First-principles data

Within PBEsol+D3(BJ), C10H3Br2Cl2IN2 (P1) (remark: doubtful) is found to have a reciprocal of the direction-averaged inverse hole effective mass of 8.785 m0.
Within HSE06 with spin–orbit coupling, holes in ε-Ag2V4O11 (C2/m) is found to have a maximum PF/τ at 300 K of 13 ×10¹⁰ W/(m K² s), a maximum PF/τ at 600 K of 15 ×10¹⁰ W/(m K² s) and a maximum PF/τ at 900 K of 15 ×10¹⁰ W/(m K² s).
Tb2Fe2Si2C (C2/m) was studied in r²SCAN, where its electric field gradient Vzz at Fe equals -2.82 ×10²¹ V/m², its asymmetry parameter η of the Fe EFG tensor equals 0.50, its electric field gradient Vzz at Si equals 3.92 ×10²¹ V/m², its asymmetry parameter η of the Si EFG tensor equals 0.67, its electric field gradient Vzz at C equals -2.81 ×10²¹ V/m² and its asymmetry parameter η of the C EFG tensor equals 0.44.
Within r²SCAN, Fe2PtGa (F-43m) is found to have a volume dependence of the magnetic moment, ∂ln m/∂ln V of 0.67 and a bulk modulus of elasticity of 180 GPa.
Within r²SCAN, the (100) surface of MnZr2Se4 (C2/m) (ending in half a plane of Mn over 2 Se) is found to have a magnetic moment within the atomic spheres of the uppermost Mn atoms of 3.92 Bohr magnetons.
Pmmn RuB2(001) on F-43m CdSe(110) was studied in r²SCAN+rVV10 (remark: this method failed a lab check: work of separation), where its ideal work of separation equals 1.37 J m⁻².
KHg2NbMo2Te2Se4 (Amm2) was studied in r²SCAN+rVV10, where its magnetization M equals 0.00 μ_B/atom.
Within HSE, TlCdHfF7 (Cmcm) is found to have a calculated minimum direct band gap of 6.36 eV, a calculated band gap including spin-orbit coupling of 6.17 eV and a calculated minimum vertical band gap in the presence of SOC of 6.17 eV.
As measured, KGaSnSe4 (γ, cubic, Pa-3) has a band gap of 2.1 eV. Within G₀W₀@r²SCAN, KGaSnSe4 (I222) (geometry: r2SCAN-rVV10) is found to have a calculated minimum direct band gap of 3.30 eV.
ZrPt6Ga (P4/mmm) was studied in r²SCAN, where its lightness (L*) equals 80, its a* value equals 2, its b* coordinate in CIELAB colour space equals -3 and its C* value in CIELAB color space equals 3.
ScRh4CuAl2 (P4/mmm) was studied in r²SCAN, where its DOS(EF) equals 0.37 per eV per atom.
A Li-on-Ti antisite (LiTi) in Cs3LiTi7O16 (P1) (Wyckoff position 1a at (0.2, 0.1, 0.62), chemical potentials most favourable to the defect) was studied in r²SCAN with HSE06 band edges, where its midgap formation energy equals 1.33 eV.
Within PET-OMAD-S (machine-learned potential), TiAuAl (I4mm) is found to have an atomic volume of 15.9 Å³/atom.
Ca3Pd4Sn4 (I-43m) was studied in r²SCAN, where its lightness (L*) equals 76, its a* value equals 6, its b* coordinate in CIELAB colour space equals 1 and its C* value in CIELAB color space equals 6.
Within r²SCAN, SiO2 (C2) is found to have an average distance from Si to its 4 nearest neighbors of 1.611 Å.
Y8IrPd2 (C2/m) was studied in r²SCAN, where its Y 4d partial density of states at the Fermi level per eV per Y atom equals 0.90, its Ir 5d partial density of states at the Fermi level per eV per Ir atom equals 0.19 and its Pd 4d partial density of states at the Fermi level per eV per Pd atom equals 0.17.